In3AlP4 [I-42m] / r2SCAN+rVV10 / net moment per formula unit 0.00 μB
MnHgSe2 [Cm] / LDA+U / total magnetic moment 0.00 μB per formula unit
monoclinic Na3CePa2Se6 [#12] / r2SCAN+rVV10 / magnetic moment 0.00 μB per formula unit
triclinic Pt16Sn16S15 [#1] / r2SCAN / magnetic moment 0.00 μB/formula unit
monoclinic Ca2Rh2Sb [#15] / r2SCAN / magnetic moment per formula unit 0.00 μB
RuAg3 [P-6m2] / r2SCAN+SOC (remark: doubtful; another spin order may be lower) / magnetic moment 1.33 μB per formula unit
C15 PrFe2 [#227] / r2SCAN (remark: 4f moments left out) / magnetic moment 4.10 μB/formula unit
cubic LiAg6In [#225] / PBEsol / magnetic moment 0.00 μB per formula unit
monoclinic K3Cd2PtO6 [#12] / r2SCAN / magnetic moment 1.00 μB per formula unit
orthorhombic AlSi3O3N3 [#38] / r2SCAN / total magnetic moment 0.00 μB per formula unit
orthorhombic SnGeO3 [#19] / HSE06+D3 / net moment per formula unit 0.00 μB
CsNiFeF6 [P-4m2] / r2SCAN+U / magnetic moment per formula unit 0.00 μB
triclinic Ga2Al3SI9 [#1] / r2SCAN / net moment 0.00 μB/formula unit
orthorhombic Th2Ga4Al3 [#64] / r2SCAN / magnetic moment 0.00 μB per formula unit
orthorhombic Mn3NP [#63] / HSE06 (remark: another spin order may be lower) / M_tot per f.u. 13.0 Bohr magnetons
Na2BeSnSe4 [C2] / r2SCAN+rVV10 / total magnetic moment per formula unit 0.00 μB
CsNb2HO5 [Pna21] / r2SCAN / magnetic moment 0.00 μB/formula unit
tetragonal NdOI [#129] / r2SCAN+rVV10 (remark: 4f moments left out) / magnetic moment 0.00 μB/formula unit
tetragonal LiFeF4 [#82] / PBEsol+SOC (remark: other calculations of this phase find no net moment) / total magnetic moment 5.00 μB per formula unit
trigonal PrAl2Si2 [#164] / r2SCAN (remark: 4f moments left out) / net moment per formula unit 0.00 μB
rhombohedral MnSc2TiO6 [#146] / r2SCAN+U / magnetic moment 0.00 μB per formula unit
triclinic Bi2CoO2F4 [#2] / r2SCAN+U / total magnetic moment per formula unit 0.00 μB
CsSrRuCl6 [P312] / r2SCAN+rVV10 / net moment 0.00 μB/formula unit
tetragonal YNbSi [#129] / r2SCAN / magnetic moment 0.67 μB per formula unit